DFT results

La₃Ru₂Au in No. 123 | r2SCAN meta-GGA | avg. Bader vol. (La) 21.3 Å³ | avg. Bader vol. (Ru) 25.2 Å³ | avg. Bader vol. (Au) 28.6 Å³
Nb₁₀Sn₃Ge₃ in No. 42 | r2SCAN meta-GGA | avg. Bader vol. (Nb) 16.5 Å³ | avg. Bader vol. (Sn) 22.4 Å³ | avg. Bader vol. (Ge) 18.2 Å³
Tl₃La₂NdTe₆ in No. 12 | r2SCAN+rVV10 | avg. Bader vol. (Tl) 32.7 Å³ | avg. Bader vol. (La) 23.8 Å³ | avg. Bader vol. (Nd) 21.8 Å³ | avg. Bader vol. (Te) 45.8 Å³
Sc5Al2Bi in I4/mcm | r2SCAN meta-GGA | avg. Bader vol. (Sc) 14.9 Å³ | avg. Bader vol. (Al) 32.2 Å³ | avg. Bader vol. (Bi) 40.4 Å³